DFT results

Task: estimate the r2SCAN result for FeMg2BiO6 (No. 146).
Answer: phonon MFP at 50% of cumulative κL at 300 K from the Boltzmann transport equation with r2SCAN 88.7 nm and r2SCAN BTE 4ph share of heat-carrying phonon scattering at T = 300 K 2.6 %

Q: What does r2SCAN give for the TaSi2/Si(110) metal-semiconductor junction, with interfacial Sr?
A: The interfacial energy per unit area (γ_int) is 1.51 J m⁻².